DFT results

Ti12AuGa3 [Pmmm]
functional: r2SCAN meta-GGA
bulk modulus: 122 GPa

(10-11)-oriented epsilon-NiIn surface, outermost layer In, subsurface NiIn
functional: r2SCAN meta-GGA
work function: 4.12 eV

CeAl2Ge2 [No. 164]
functional: r2SCAN meta-GGA
quadrupole coupling size (Ge): 11.1 MHz
highest NQR line (Ge): 1.84 MHz

ScPt2Si3 [No. 12]
functional: r2SCAN meta-GGA
volume: 16.4 Å³/atom

TiCo2CuAlGa [Pmm2], 1 + 1 superlattice
functional: r2SCAN meta-GGA
density of states within about 0.4 eV of the Fermi level: 0.551 states/eV per atom

Y2Rh5P2 [P4/mmm]
functional: r2SCAN meta-GGA
colour CIELAB (L*): 81
colour CIELAB (a*): 1
colour CIELAB (b*): 3
colour CIELAB (C*): 3

Ba2Al3FeO8 [No. 143]
functional: MACE-MPA-0 (machine-learned potential)
volume: 15.9 Å³/atom

Li6Co2O7 [No. 2]
functional: r2SCAN+U
electron density of states mass: 6.4 m_e
effective density of conduction states at 300 K: 4e+20 per cm³
distance to the next conduction band of its spin: 0.44 eV
hole mass: 3.7 m_e
hole density of states mass: 6.3 m_e
effective density of valence states at 300 K: 3.9e+20 per cm³

Sr2AlRhO6 [No. 225]
functional: r2SCAN meta-GGA
interband ε2 (3 eV): 0.75
interband ε2 (5 eV): 3.1

Ba2CaLaSe4 [No. 10]
functional: r2SCAN+rVV10
elastic constant (C44): 43.1 GPa
elastic constant (C55): 42.0 GPa
elastic constant (C66): 29.8 GPa
elastic constant (C15): -15.8 GPa
elastic constant (C25): 16.1 GPa
elastic constant (C35): 0.0 GPa

Au5Cu6Zn [Immm], (001) surface, 5.9 Å film
functional: r2SCAN meta-GGA
surface energy: 1.25 J/m2

CsRuTeO6 [No. 74]
functional: r2SCAN meta-GGA
mean Bader charge (Cs): 0.92 e
mean Bader charge (Ru): 2.22 e
mean Bader charge (Te): 3.46 e
mean Bader charge (O): -1.10 e

ordered Sr1.5Ca0.5N [No. 12]
functional: HSE06 hybrid DFT
calculated band gap: 0.00 eV

Cr2Ni3Rh4 [C2/m]
functional: r2SCAN meta-GGA
states at the Fermi level per eV per atom of its element (Cr 3d): 0.82
states at the Fermi level per eV per atom of its element (Ni 3d): 0.97
states at the Fermi level per eV per atom of its element (Rh 4d): 0.71

K2MnCl2F4 [No. 139]
functional: r2SCAN+U
magnetic moment: 0.33 μB/atom

K2MnV4O12 [No. 14]
functional: HSE06 hybrid DFT
calculated band gap: 2.56 eV

C10H11BrN4 [No. 2]
functional: r2SCAN+rVV10
elastic constant (C24): -2.8 GPa
elastic constant (C25): 2.3 GPa
elastic constant (C26): -2.0 GPa
elastic constant (C34): -6.4 GPa
elastic constant (C35): 1.9 GPa
elastic constant (C36): -1.8 GPa

Sr3Ge2P2 [P21/m], (10-1) surface
functional: r2SCAN+rVV10
surface energy: 0.59 J/m2

C8H8OSe2 [P-1], at 1 GPa
functional: HSE06+D3
lattice constant a: 6.742 Å
lattice constant b: 7.850 Å
lattice constant c: 8.112 Å
density: 2.354 g/cm³
mean distance to the nearest neighbour: 1.225 Å
shortest distance from C to its first shell of neighbours: 1.086 Å

ordered BaMo0.5W0.5O4 [No. 82], 1 + 1 superlattice
functional: SevenNet-l3i5 (machine-learned potential)
bulk modulus: 54 GPa

ZrTaB2 [Amm2]
functional: r2SCAN meta-GGA
mean Bader basin volume (Zr): 12.6 Å³
mean Bader basin volume (Ta): 15.3 Å³
mean Bader basin volume (B): 10.7 Å³

Al4CO4 [Cmc21], electrons
functional: HSE06 + SOC
Seebeck coefficient at 300 K (doping 1e+18 per cm³): -374 μV/K
Seebeck coefficient at 300 K (doping 1e+19 per cm³): -186 μV/K
Seebeck coefficient at 300 K (doping 1e+20 per cm³): -55 μV/K

K2MnCl4F2 [No. 12]
functional: r2SCAN+U
nearest neighbours (Mn–F): 1.81 Å
nearest neighbours (Mn–Cl): 2.30 Å
nearest neighbours (K–F): 2.74 Å

NaBaLaCl6 [No. 143]
functional: HSE06 hybrid DFT
lowest optical phonon at the zone centre (negative if imaginary): 65.58 cm⁻¹